DFT results

BiSe5Y5 in #12 / r2SCAN+rVV10 / G-modulus 39.4 GPa / elastic modulus 98.0 GPa / Poisson's ratio ν 0.24 / crystallographic density Dx 5.84 g/cm3 / bulk modulus 63.5 GPa / elastic anisotropy index Aᵁ 1.2
PtC6N4H12Cl2 in #2 / r2SCAN+rVV10 / G-modulus 6.4 GPa / elastic modulus 16.4 GPa / Poisson's ratio ν 0.29 / crystallographic density Dx 2.54 g/cm3 / bulk modulus 11.4 GPa / elastic anisotropy index Aᵁ 5.5
BaK4O12U3 in #229 / r2SCAN meta-GGA / G-modulus 34.5 GPa / elastic modulus 92.9 GPa / Poisson's ratio ν 0.34 / crystallographic density Dx 5.80 g/cm3 / bulk modulus 99.8 GPa / elastic anisotropy index Aᵁ 4.0
CaHfMg14 in #123 / r2SCAN meta-GGA / G-modulus 16.5 GPa / elastic modulus 43.5 GPa / Poisson's ratio ν 0.32 / crystallographic density Dx 2.50 g/cm3 / bulk modulus 39.2 GPa / elastic anisotropy index Aᵁ 13
HfRuZn4 in #216 / r2SCAN meta-GGA / G-modulus 97.4 GPa / elastic modulus 243 GPa / Poisson's ratio ν 0.25 / crystallographic density Dx 10.6 g/cm3 / bulk modulus 161 GPa / elastic anisotropy index Aᵁ 0.04
Ca3Ni2Ga4 in C2/m / r2SCAN meta-GGA / G-modulus 33.1 GPa / elastic modulus 84.4 GPa / Poisson's ratio ν 0.27 / crystallographic density Dx 4.72 g/cm3 / bulk modulus 61.0 GPa / elastic anisotropy index Aᵁ 1.7
AlCo4Fe3 in #127 / r2SCAN meta-GGA / G-modulus 121 GPa / elastic modulus 304 GPa
AsO2V in #12 / r2SCAN+U / G-modulus 59.2 GPa / elastic modulus 155 GPa / Poisson's ratio ν 0.31 / crystallographic density Dx 5.33 g/cm3 / bulk modulus 129 GPa / elastic anisotropy index Aᵁ 1.3
MnO3Si in #14 / r2SCAN+U / G-modulus 48.0 GPa / elastic modulus 121 GPa / Poisson's ratio ν 0.26 / crystallographic density Dx 3.78 g/cm3 / bulk modulus 69.2 GPa / elastic anisotropy index Aᵁ 1.3 [measured: density 3.819 g/cm³ (primitive clinopyroxene), bulk modulus 102 GPa (clinopyroxene P21/c)]
MoSSe9Ta4 in #160 / r2SCAN+rVV10 / G-modulus 29.5 GPa / elastic modulus 73.6 GPa / Poisson's ratio ν 0.25 / crystallographic density Dx 7.98 g/cm3 / bulk modulus 37.5 GPa / elastic anisotropy index Aᵁ 4.7
AlCu2FeO4 in #164 / r2SCAN+U / G-modulus 67.3 GPa / elastic modulus 179 GPa / Poisson's ratio ν 0.33 / crystallographic density Dx 5.35 g/cm3 / bulk modulus 162 GPa / elastic anisotropy index Aᵁ 2.4
AlZn in #166 / r2SCAN meta-GGA / G-modulus 34 GPa / elastic modulus 90 GPa
HfP4ScY2 in #10 / r2SCAN meta-GGA / G-modulus 75.6 GPa / elastic modulus 184 GPa / Poisson's ratio ν 0.22 / crystallographic density Dx 5.35 g/cm3 / bulk modulus 108 GPa / elastic anisotropy index Aᵁ 0.44
MgScZn2 in #225 / r2SCAN meta-GGA / G-modulus 49.5 GPa / elastic modulus 121 GPa / Poisson's ratio ν 0.22 / crystallographic density Dx 4.76 g/cm3 / bulk modulus 73.4 GPa / elastic anisotropy index Aᵁ 1.2
Al2NY6 in #225 / r2SCAN meta-GGA / G-modulus 45 GPa / elastic modulus 109 GPa
CuLi2O2 in #71 / r2SCAN meta-GGA / G-modulus 50.2 GPa / elastic modulus 129 GPa / Poisson's ratio ν 0.29 / crystallographic density Dx 3.75 g/cm3 / bulk modulus 95.2 GPa / elastic anisotropy index Aᵁ 1.8 [measured: density 3.68 g/cm³ (single crystal, X-ray diffraction)]
Cu4PdY in #187 / r2SCAN meta-GGA / G-modulus 45.5 GPa / elastic modulus 122 GPa / Poisson's ratio ν 0.34 / crystallographic density Dx 8.19 g/cm3 / bulk modulus 129 GPa / elastic anisotropy index Aᵁ 0.16
MgMnB4 in Cmmm / r2SCAN meta-GGA / G-modulus 169 GPa / elastic modulus 392 GPa / Poisson's ratio ν 0.16 / crystallographic density Dx 3.90 g/cm3 / bulk modulus 192 GPa / elastic anisotropy index Aᵁ 0.21
C2VZr in #166 / r2SCAN meta-GGA / G-modulus 188 GPa / elastic modulus 456 GPa
AgYZn11 in #12 / r2SCAN meta-GGA / G-modulus 52.3 GPa / elastic modulus 133 GPa / Poisson's ratio ν 0.27 / crystallographic density Dx 7.56 g/cm3 / bulk modulus 95.0 GPa / elastic anisotropy index Aᵁ 0.26
AgSe2Te in #31 / r2SCAN+rVV10 / G-modulus 12.4 GPa / elastic modulus 32.6 GPa / Poisson's ratio ν 0.32 / crystallographic density Dx 6.12 g/cm3 / bulk modulus 27.4 GPa / elastic anisotropy index Aᵁ 2.7
Ba2NiTeO6 in Fm-3m / r2SCAN+U / G-modulus 77 GPa / elastic modulus 195 GPa
Rh2Si in Fm-3m / r2SCAN meta-GGA / G-modulus 54 GPa / elastic modulus 150 GPa
Y6Pt2Te3S in C2/m / r2SCAN+rVV10 / G-modulus 33.8 GPa / elastic modulus 87.5 GPa / Poisson's ratio ν 0.30 / crystallographic density Dx 7.00 g/cm3 / bulk modulus 71.3 GPa / elastic anisotropy index Aᵁ 0.64